Computed values

Within GFN1-xTB (tight binding), trigonal Nb2Mo2S7Se (P3m1) is found to have an electronic density of states near the Fermi level (within about 0.4 eV) of 0.509 states/eV per atom. LaCeB6C6 (R3m) was studied in DFT-PBEsol (remark: doubtful), where its electronic density of states near the Fermi level (within about 0.4 eV) equals 0.530 states/eV per atom. cubic Mg3PbSe4 (Pm-3m) was studied in DFT (r2SCAN), where its electronic density of states near the Fermi level (within about 0.4 eV) equals 0.025 states/eV per atom. Within DFT-PBE, tetragonal HfZr2NbO8 (I-4) (-3% uniaxial strain along [001], other dimensions held) (remark: doubtful) is found to have an electronic density of states near the Fermi level (within about 0.4 eV) of 0.327 states/eV per atom. Within DFT-PBEsol, trigonal Ni5Cu3In4 (P3m1) (+2% uniaxial strain along [0001], other dimensions held) is found to have an electronic density of states near the Fermi level (within about 0.4 eV) of 0.560 states/eV per atom, a strain energy Es of 3.781 meV per atom and a uniaxial stress σ (positive in tension) of 4.356 GPa. Ga substituting for Sb in half-Heusler NbCoSb (F-43m) (1 in 8) was studied in DFT-PBEsol, where its electronic density of states near the Fermi level (within about 0.4 eV) equals 1.084 states/eV per atom. An As-for-Te substitution (AsTe) in trigonal Sn2S2SeTe (P3m1) (1 in 4) was studied in DFT (LDA), where its electronic density of states near the Fermi level (within about 0.4 eV) equals 0.257 states/eV per atom. orthorhombic BaFe2S3 (Cmcm) was studied in DFT-PBE (remark: doubtful), where its electronic density of states near the Fermi level (within about 0.4 eV) equals 0.665 states/eV per atom. Within DFT-PBEsol, a neutral Si-on-Cu antisite in ZrCuSiP (P4/nmm) (32-atom cell) is found to have an electronic density of states near the Fermi level (within about 0.4 eV) of 0.306 states/eV per atom. cubic CoSe2 was studied in DFT-PBE, where its electronic density of states near the Fermi level (within about 0.4 eV) equals 0.752 states/eV per atom. Within DFT (r2SCAN), tetragonal Ta3B2 (P4/mbm) is found to have an electronic density of states near the Fermi level (within about 0.4 eV) of 0.264 states/eV per atom. Within revPBE, orthorhombic MgZn (Pmma) is found to have an electronic density of states near the Fermi level (within about 0.4 eV) of 0.277 states/eV per atom. monoclinic Hf3N2 (C2/m) was studied in rSCAN, where its electronic density of states near the Fermi level (within about 0.4 eV) equals 0.291 states/eV per atom. Within revPBE+D3, trigonal CuZn2O3 (P3m1) (remark: doubtful) is found to have an electronic density of states near the Fermi level (within about 0.4 eV) of 0.489 states/eV per atom. An Al-for-Zn substitution (AlZn) in rhombohedral CuZn (R-3m) (1 in 16) was studied in DFT-PBEsol, where its electronic density of states near the Fermi level (within about 0.4 eV) equals 0.267 states/eV per atom. Within DFT (LDA), trigonal NbSi5C6 (P3m1) is found to have an electronic density of states near the Fermi level (within about 0.4 eV) of 0.202 states/eV per atom. trigonal MnTe (P-3m1) was studied in DFT-PBE, where its electronic density of states near the Fermi level (within about 0.4 eV) equals 0.432 states/eV per atom and its highest spin magnetic moment among all atomic sites equals 3.762 μ_B. Measurements on MnTe (NiAs type, P63/mmc) find an ordered moment of 5 μB (for Mn). tetragonal ZrTaC2 (P4/mmm) was studied in DFT (r2SCAN) (remark: doubtful), where its electronic density of states near the Fermi level (within about 0.4 eV) equals 0.267 states/eV per atom. Within DFT (r2SCAN), V (Im-3m) is found to have an electronic density of states near the Fermi level (within about 0.4 eV) of 1.516 states/eV per atom. Within DFT (r2SCAN), AlB2-type VB2 (P6/mmm) is found to have an electronic density of states near the Fermi level (within about 0.4 eV) of 0.362 states/eV per atom. trigonal NbWMo2Se8 (P3m1) (at 6 GPa) was studied in GFN1-xTB (tight binding), where its electronic density of states near the Fermi level (within about 0.4 eV) equals 0.291 states/eV per atom. cubic KBa (Pm-3m) was studied in optB88-vdW, where its electronic density of states near the Fermi level (within about 0.4 eV) equals 1.302 states/eV per atom and its mixing enthalpy (reference states: K and Ba, both in space group Im-3m) equals 99.38 meV per atom. TiNbCo6 (P4/mmm) was studied in RPBE, where its electronic density of states near the Fermi level (within about 0.4 eV) equals 1.321 states/eV per atom. trigonal Mo3ReS4Se4 (P3m1) (-1% biaxial strain in the (0001) plane) was studied in r2SCAN+rVV10, where its electronic density of states near the Fermi level (within about 0.4 eV) equals 0.243 states/eV per atom.